Computed values

With HSE06, we obtain for trigonal BiSrPO$_6$ (P312, no. 149) a calculated direct band gap of 3.137 eV.

With HSE06, we obtain for a vacant O site paired with substitutional S on the O site (VO–SO) in beta-gallia (C2/m, no. 12) an E$_b$ (Fermi energy at mid-gap, > 0 is attractive) of 0.55 eV, an E$_b$ (Fermi energy at the conduction band edge, > 0 is attractive) of 0.07 eV and an E$_b$ (neutral pair from neutral constituents, > 0 is attractive) of 0.07 eV.

With r²SCAN+rVV10, we obtain for orthorhombic Bi$_3$AuBa (Pmn2$_1$, no. 31) a width of the energy range where the principal components of Re ε differ in sign of 0.00 eV and a mean imaginary part of the interband dielectric function from 800 to 2500 nm of 33.

With r²SCAN+U, we obtain for CuMnGaO4 (P4122) a site-projected magnetic moment of Cu of -0.35 Bohr magnetons and a site-projected magnetic moment of Mn of 3.13 Bohr magnetons.